Simulation summary

## CaGa2Si2 [P4mm]
PBEsol results
unit cell volume: 117.4 Å³
number of formula units Z: 1

## MgZn2HgSe4 [I-4]
HSE06 results
unit cell volume (16 atoms): 405.7 Å³

## BaSiO3 [C2/c]
r²SCAN results
unit cell volume: 1027 Å³
number of atoms in the cell: 60

## Na2S [P42/mnm]
rev-vdW-DF2 results
unit cell volume (6 atoms): 165.6 Å³

## BiCo2O6 [P-31m]
r²SCAN results
unit cell volume (9 atoms): 94.50 Å³
volume per atom: 10.50 Å³

## Ti4AlC2S [P-6m2]
PBEsol results
unit cell volume: 103.1 Å³
number of atoms in the cell: 8

## delafossite SmCuO2
N12 results
unit cell volume (hexagonal axes): 196.4 Å³
number of atoms in the cell: 12

## PdNiF6 [R-3]
PBEsol results
unit cell volume (hexagonal axes, Z = 3): 280.5 Å³

## KCl
AM05 results
unit cell volume (Z = 4): 257.7 Å³

## Sn3SeTe2 [I4/mmm]
PET-OMAD-S (machine-learned potential) results
unit cell volume: 353.6 Å³
number of atoms in the cell: 12

## CoRuPd4Al6 [I4/mmm]
BEEF-vdW results
unit cell volume (Z = 2): 337.0 Å³

## BaAgAlSn2 [C2]
r²SCAN results
unit cell volume (Z = 2): 270.6 Å³

## Hf6Ti20FeC27 [Fm-3m]
r²SCAN results
unit cell volume: 2292 Å³
number of atoms in the cell: 216

## MgZn2Se3 [P3m1]
PET-MAD-S 1.6 (machine-learned potential) results
unit cell volume (Z = 1): 143.3 Å³
volume per atom: 23.89 Å³

## zinc-blende BeS [F-43m]
MACE-MPA-0 (machine-learned potential) results
unit cell volume: 114.8 Å³
number of formula units Z: 4

## BaC2 [R-3m]
r²SCAN results
unit cell volume (hexagonal axes): 176.8 Å³
number of formula units Z: 3

## Y3Lu3WO12 [R3]
PBEsol results
unit cell volume (hexagonal axes, Z = 3): 737.6 Å³

## V2Se3 [R-3c]
PBEsol results
unit cell volume (hexagonal axes): 528.0 Å³
number of atoms in the cell: 30

## SrMg2Se3 [P-3m1]
r2SCAN+rVV10 results
unit cell volume (6 atoms): 140.5 Å³
volume per atom: 23.42 Å³

## wurtz-kesterite Li2ZnGeSe4
r2SCAN+rVV10 results
unit cell volume: 368.8 Å³
number of formula units Z: 2

## IrCu2 [P-3m1]
r²SCAN results
unit cell volume (3 atoms): 37.97 Å³
volume per atom: 12.66 Å³

## Hg3ZnS3Te [Pm]
SevenNet-0 (machine-learned potential) results
unit cell volume: 221.5 Å³
number of atoms in the cell: 8

## gamma-InSe [R3m]
PBE+D3(BJ) results
unit cell volume (hexagonal axes, Z = 6): 351.9 Å³
volume per atom: 29.32 Å³

## InGaAl2B2As6 [Pm]
HSE06 results
unit cell volume: 243.1 Å³
number of formula units Z: 1

## MgAl2SiP4 [Pmn21]
r2SCAN+rVV10 results
unit cell volume: 329.3 Å³
number of formula units Z: 2

## CoNi2B3 [Amm2]
PBEsol results
unit cell volume: 186.0 Å³
number of atoms in the cell: 24

## NaIF6 [R-3]
r2SCAN+D3(BJ)-ATM results
unit cell volume (hexagonal axes): 330.0 Å³
number of atoms in the cell: 24

## NaLuTe2 [R-3m]
PBEsol results
unit cell volume (hexagonal axes): 356.9 Å³
number of atoms in the cell: 12

## TiTa15Fe32Al16 [Im-3m]
r²SCAN results
unit cell volume: 1610 Å³
number of atoms in the cell: 128

## Ba2La3As3S2 [I4/mmm]
r2SCAN+rVV10 results
unit cell volume (20 atoms): 612.2 Å³
volume per atom: 30.61 Å³

## LaNi4Ge [Cmmm]
r²SCAN results
unit cell volume: 174.5 Å³
number of atoms in the cell: 12
volume per atom: 14.54 Å³

## HfZrC2 [R-3m]
r²SCAN results
unit cell volume (hexagonal axes): 153.4 Å³
number of atoms in the cell: 12